{"formula": "CsK2SbI6", "sg": "R3", "xc": "r2SCAN+rVV10", "theoretical band gap [eV]": 3.0}
{"formula": "monoclinic Ac2N4Sr3", "sg": "C2/m", "xc": "r²SCAN", "nearest neighbours (Ac–N) [Å]": 2.44, "nearest neighbours (Sr–N) [Å]": 2.63}
{"formula": "monoclinic NbO4RbSr", "sg": "P2_1/m", "xc": "r²SCAN", "nearest neighbours (Nb–O) [Å]": 1.83, "nearest neighbours (Sr–O) [Å]": 2.46, "nearest neighbours (Rb–O) [Å]": 2.78}
{"formula": "chalcopyrite MgP2Si", "sg": "I-42d", "case": "under uniaxial strain of -0.75% in the [001] direction", "xc": "HSE06", "theoretical smallest direct gap [eV]": 1.964, "experiment": "unstrained MgP2Si (chalcopyrite, I-42d): band gap 2.03 eV"}
{"formula": "tetragonal BiIrMg2", "sg": "P4/mmm", "xc": "r²SCAN", "states at the Fermi level [per eV per atom]": 0.33}
{"formula": "Sr3Mn2PuO9", "sg": "C2/m", "xc": "r2SCAN+U", "electron effective mass [electron masses]": 0.61}
{"formula": "cubic AuBiCa", "case": "(110) slab, 19.4 Å thick", "xc": "PBEsol", "density of states within about 0.2 eV of the Fermi level [states/eV per atom]": 0.181}
{"formula": "tetragonal Ni4P2Zr", "sg": "P4_2/mnm", "xc": "r²SCAN", "highest phonon frequency [cm-1]": 411, "mean phonon frequency [cm-1]": 231, "Debye temperature of the mean phonon frequency [K]": 443, "widest phonon gap [cm-1]": 36, "zero point energy [meV/atom]": 42.9, "isochoric specific heat at 298 K [J/(g K)]": 0.401}
{"formula": "trigonal BaH6RuZn", "sg": "P312", "xc": "r2SCAN shifted to the HSE06 gap", "theoretical onset above band gap [eV]": 0.49, "onset of direct absorption at 10 per μm [eV]": 3.56, "direct absorption at 589 nm [per μm]": 0.00, "efficiency of an ideal solar cell 0.5 μm thick by direct absorption [%]": 9.9}
{"formula": "rhombohedral Ge2Ni3S2", "sg": "R-3m", "xc": "r²SCAN", "nearest neighbours (Ni–S) [Å]": 2.14, "nearest neighbours (Ni–Ge) [Å]": 2.57, "nearest neighbours (Ge–S) [Å]": 2.64}
{"formula": "HfPTe", "sg": "Immm", "xc": "r²SCAN", "mean Bader basin volume (Hf) [Å³]": 13.7, "mean Bader basin volume (P) [Å³]": 23.1, "mean Bader basin volume (Te) [Å³]": 31.2}
{"formula": "triclinic Co2Zr13", "sg": "P-1", "xc": "r²SCAN", "elastic constant (C24) [GPa]": 1.1, "elastic constant (C25) [GPa]": 5.2, "elastic constant (C26) [GPa]": 6.6, "elastic constant (C34) [GPa]": 2.6, "elastic constant (C35) [GPa]": 8.8, "elastic constant (C36) [GPa]": -7.9}
{"formula": "Ba7Se5S", "sg": "Cmcm", "xc": "r2SCAN+rVV10", "states at the Fermi level per eV per atom of its element (Ba 5d)": 0.47, "states at the Fermi level per eV per atom of its element (Se 4p)": 0.018, "states at the Fermi level per eV per atom of its element (S 3p)": 0.026}
{"formula": "trigonal As2BaSr2", "sg": "P-3m1", "case": "600 K", "xc": "r2SCAN+rVV10", "lattice thermal conductivity within one 100 nm grain (a) [W/(m K)]": 0.89, "lattice thermal conductivity within one 100 nm grain (b) [W/(m K)]": 0.89, "lattice thermal conductivity within one 100 nm grain (c) [W/(m K)]": 0.95}
{"formula": "Mg2C3", "sg": "C2/m", "case": "(100) surface, 4.7 Å film", "xc": "r²SCAN", "surface energy [J/m²]": 1.4}
{"formula": "O0.6667Ge0.3333 glass", "case": "rhenium replacing germanium, mean across sites", "xc": "HSE06", "remark": "this method failed its lab check; a learned potential made the glass", "transition level above valence band (+2/+1) [eV]": 2.05, "transition level below conduction band (+2/+1) [eV]": 3.17, "transition level above valence band (+1/0) [eV]": 3.61, "transition level below conduction band (+1/0) [eV]": 1.61, "transition level above valence band (0/-1) [eV]": 4.40, "transition level below conduction band (0/-1) [eV]": 0.83}
{"formula": "monoclinic Na2O7Si3", "sg": "C2/c", "xc": "r²SCAN", "shear modulus [GPa]": 73.9, "Young's modulus [GPa]": 182, "Poisson ratio": 0.23, "density [g/cm³]": 3.31, "hydrostatic bulk modulus [GPa]": 104, "universal anisotropy index": 0.96}
{"formula": "monoclinic BeF4RbTl", "sg": "P2_1/m", "xc": "HSE06", "theoretical least direct gap [eV]": 6.14, "theoretical band gap with spin-orbit coupling [eV]": 5.92, "theoretical least direct gap with spin-orbit coupling [eV]": 5.94}
{"formula": "double perovskite GdO6SbSr2", "xc": "HSE06", "theoretical least direct gap [eV]": 5.77, "theoretical band gap with spin-orbit coupling [eV]": 5.58}
{"formula": "Co(SO4)2", "sg": "P1", "xc": "r2SCAN+U", "electron density of states mass [m_e]": 10, "effective density of conduction states at 300 K [per cm³]": 8e+20, "distance to the next conduction band of its spin [eV]": 0.17, "distance to the conduction bottom of the other spin [eV]": 0.79, "hole mass [m_e]": 18, "hole density of states mass [m_e]": 9.3}
{"formula": "tetragonal InNbTi2", "sg": "P4/mmm", "xc": "r²SCAN", "resistivity from phonons at 300 K (in the basal plane) [μΩ cm]": 33.37, "resistivity from phonons at 300 K (along c) [μΩ cm]": 83.64, "electron-phonon coupling constant λ": 0.716, "electrons' mean free path at 300 K [nm]": 2.695}
{"formula": "alpha-N4Si3", "sg": "P31c", "case": "interstitial chromium, under the most favorable growth conditions for the defect", "xc": "r2SCAN with HSE06 band edges", "remark": "further charges may be stable", "formation energy with Fermi level at valence band top (charge -3) [eV]": 21.34, "formation energy with Fermi level at valence band top (charge -4) [eV]": 27.81}
{"formula": "monoclinic FO4PZr", "sg": "C2/c", "case": "300 K", "xc": "r²SCAN", "lattice thermal conductivity [W/(m K)]": 4.8, "isotopically pure lattice thermal conductivity [W/(m K)]": 4.8, "lattice thermal conductivity in 100 nm grains [W/(m K)]": 3.6, "lattice thermal diffusivity [mm²/s]": 2.3, "isochoric heat capacity [MJ/(m³ K)]": 2.05, "heat capacity weighted anharmonic linewidth percent of frequency": 2.3}
{"formula": "monoclinic double perovskite HoNbO6Sr2", "xc": "r²SCAN", "rms displacement along one axis at 298 K (Sr) [Å]": 0.088, "rms displacement along one axis at 298 K (Ho) [Å]": 0.062, "rms displacement along one axis at 298 K (Nb) [Å]": 0.058, "rms displacement along one axis at 298 K (O) [Å]": 0.092}
{"formula": "monoclinic C13H10I2N2O", "sg": "C2/c", "xc": "r2SCAN + SOC", "valence spin splitting [meV]": 0.00, "valence spin splitting coefficient α [eV Å]": 0.00, "conduction spin splitting [meV]": 0.00, "conduction spin splitting coefficient α [eV Å]": 0.00}
{"formula": "tetragonal Co2Fe4Pt", "sg": "I4mm", "xc": "EAM (force field)", "remark": "doubtful: it relaxed to a cell whose proportions differ from the given one's by over 8%; without LO-TO splitting", "highest zone-center phonon [cm⁻¹]": 286}
{"formula": "Ca2SnO4", "sg": "Pbam", "case": "at 12 GPa", "xc": "r2SCAN+D3(BJ)-ATM", "remark": "without LO-TO splitting", "highest zone-center phonon [cm⁻¹]": 670}
{"formula": "rhombohedral Ba2Ga2SrZn2", "sg": "R-3m", "xc": "HSE06", "density of states within about 0.2 eV of the Fermi level [states/eV per atom]": 0.587}
{"formula": "alpha-B3H8K", "xc": "r²SCAN", "bulk modulus [GPa]": 12}
{"formula": "Rb2BeCl4", "sg": "P21/m", "xc": "r2SCAN + SOC", "valence spin splitting [meV]": 0.00, "valence spin splitting coefficient α [eV Å]": 0.00, "conduction spin splitting [meV]": 0.00, "conduction spin splitting coefficient α [eV Å]": 0.00}
{"formula": "tetragonal ordered Mg0.2Cd0.8Se", "sg": "I-4", "case": "magnesium-on-cadmium antisite defect, under the most favorable growth conditions for the defect", "xc": "r2SCAN+rVV10 with HSE06 band edges", "formation energy with Fermi level at valence band top (charge +2) [eV]": 0.83, "formation energy with Fermi level at valence band top (charge 0) [eV]": 0.02}
{"formula": "orthorhombic AsCuK2", "sg": "Cmcm", "xc": "HSEsol", "theoretical band gap [eV]": 1.8}